Computed values

Pm-3m PrHg(100) on P63cm YInO3(10-10) by r2SCAN+rVV10 with HSE06 band edges (remark: this method failed a lab check: a barrier's change between two metals on one substrate; 4f levels left out) -> Schottky barrier to the conduction band 0.03 eV, Schottky barrier to the valence band 3.54 eV
SnZrBa2O6 [Fm-3m, cubic] by r2SCAN meta-GGA -> Pugh ratio (K/G) 1.63, compressional wave velocity 6.65 km s⁻¹, transverse wave speed cT 3.86 km s⁻¹, average speed of sound 4.28 km s⁻¹, TD 524 K, theoretical minimum κL 1.3 W m⁻¹ K⁻¹
C19H15BiO4S [P-1, triclinic] by r2SCAN+rVV10 -> magnitude of e²qQ/h at the S site 4.41 MHz, highest nuclear quadrupole resonance frequency of sulfur 2.42 MHz
FeSi4P4 [P1], holes by r2SCAN with spin–orbit coupling (remark: The undoped crystal's own electrons and holes change the coefficient by 10 μV/K or more up to 10¹⁸ per cm³ at 900 K, and the second set's often at heavier doping and lower temperature too. Those values hang on the gap, and on giving electrons and holes the same relaxation time. r2SCAN usually makes a gap too narrow. HSE06 gives these bands a gap of 1.76 eV) -> thermopower at 600 K for a doping level of 1e+18 cm⁻³ 794 μV K⁻¹, thermopower at 600 K for a doping level of 1e+19 cm⁻³ 595 μV K⁻¹, thermopower at 600 K for a doping level of 1e+20 cm⁻³ 398 μV K⁻¹, thermopower at 600 K for a doping level of 1e+21 cm⁻³ 210 μV K⁻¹
A-site-ordered spinel Cr4InCuS8, In 3d, reference: indium, in space group 139 by r2SCAN meta-GGA -> BE relative to the VBM 444.42 eV, core-level shift 0.52 eV, core-level shift excluding final-state screening -0.17 eV, final-state contribution to the CLS 0.70 eV
PdCo2O4 [P-3m1, trigonal] by r2SCAN meta-GGA -> ΔHf -1.04 eV per atom
NbTa5C6 [C2/m, monoclinic] by r2SCAN meta-GGA -> ε1 at 633 nm -8.5, imaginary dielectric function ε2(633 nm) 9.2
Zn4SiGe3N8 [P1, triclinic] by DFT (PBEsol) -> CBM effective mass 0.22 m₀
Mg4CaSr3 [P4/mmm, tetragonal] by r2SCAN meta-GGA -> imaginary part of the interband dielectric function at 3 eV 4.5, imaginary part of the interband dielectric function at 5 eV 1.6
GaPd2CaGe(100) slab [P4/nmm, tetragonal], 4.2-Å-thick slab by vdW-DF-cx -> DOS within ~0.2 eV of EF 0.553 states/eV per atom
V2GaMn2Se8 [Imm2, orthorhombic] by r2SCAN meta-GGA -> plasma energy 0.62 eV, Fermi velocity vF (rms) 1.21 ×10⁵ m/s, product of resistivity and mean free path 173 ×10⁻¹⁶ Ω m², lowest free-carrier plasma energy 0.48 eV, maximum Drude plasma frequency 0.81 eV, ρλ product along the best axis 107 ×10⁻¹⁶ Ω m²
NiAs-type PtSb [P6_3/mmc, hexagonal] by r2SCAN meta-GGA -> plasma frequency 6.5 eV, root mean square electron velocity on the Fermi surface 0.86 ×10⁶ m/s, Allen–Dynes logarithmically averaged phonon energy 8.0 meV, coupling-weighted RMS phonon energy 10 meV, Eliashberg function moment 2∫ω α²F(ω) dω 68 meV², phonon energy ħω where cumulative λ(ω) reaches λ/2 7.1 meV